Compound & Space group & Method & Result \\
\hline
AgHg2InSe4 & I-42m & PET-MAD-S 1.6 (machine-learned potential) & cell volume (Z = 2) 461.7 Å³ \\
Cu2NiO4 & C2/c & r2SCAN+U & cell volume (Z = 4) 271.6 Å³ \\
GaAl4BP6 & Cm & GFN1-xTB (tight binding) & cell volume 478.6 Å³; number of formula units Z 2 \\
Ca2CuNiN2 & P42/mnm & r²SCAN & cell volume 178.8 Å³; number of atoms in the cell 12; volume per atom 14.90 Å³ \\
IrMo2Si3 & P4/mmm & rev-vdW-DF2 & cell volume 82.24 Å³; number of formula units Z 1 \\
La3Sb2S & P-3m1 & r2SCAN+rVV10 & cell volume 188.6 Å³; number of atoms in the cell 6 \\
A15 AuNb3 & - & SevenNet-l3i5 (machine-learned potential) & cell volume 145.3 Å³; number of formula units Z 2 \\
Al3As2P & Imm2 & WC & cell volume 269.2 Å³; number of formula units Z 2 \\
ThCs2I6 & P-3m1 & r²SCAN & cell volume 445.5 Å³; number of atoms in the cell 9; volume per atom 49.50 Å³ \\
RbH3Se2O6 & P212121 & PBE0 & cell volume 704.2 Å³; number of formula units Z 4 \\
ZnGaInO4 & R3m & PBE & cell volume (hexagonal axes) 255.8 Å³; number of formula units Z 3 \\
Au2FI & Amm2 & PBE+D3(BJ) & cell volume (Z = 2) 170.1 Å³ \\
Zn2Ni3Ca & P6/mmm & r²SCAN & cell volume 87.24 Å³; number of atoms in the cell 6 \\
W5V3 & P4/mmm & HSE06 & cell volume (Z = 1) 117.3 Å³; volume per atom 14.66 Å³ \\
Th4In2FeCoAs2O10 & P-4m2 & r²SCAN & cell volume 329.0 Å³; number of atoms in the cell 20 \\
Cu2SBr & I-42d & HSE06+D3 & cell volume 314.1 Å³; number of atoms in the cell 16 \\
Bi2Hg3 & P-3m1 & PBE & cell volume 152.3 Å³; number of atoms in the cell 5; volume per atom 30.46 Å³ \\
ordered Ge0.5SnSi1.5N4 & Pm & r²SCAN & cell volume (14 atoms) 176.3 Å³ \\
ScSe5 & Cmcm & r2SCAN+rVV10 & cell volume 617.0 Å³; number of formula units Z 4 \\
LaPtGa & P-62m & BEEF-vdW & cell volume (Z = 3) 202.7 Å³; volume per atom 22.52 Å³ \\
CrNaP2S7 & C2 & PET-OMat-S (machine-learned potential) & cell volume 561.3 Å³; number of formula units Z 2 \\
NbLaBa2O6 & C2/m & HSE06 & cell volume 320.9 Å³; number of formula units Z 2 \\
IrNiIn4 & P4/mmm & PET-OMat-S (machine-learned potential) & cell volume (6 atoms) 127.4 Å³ \\
GaRhSc2 & Fm-3m & r²SCAN & cell volume 282.6 Å³; number of formula units Z 4 \\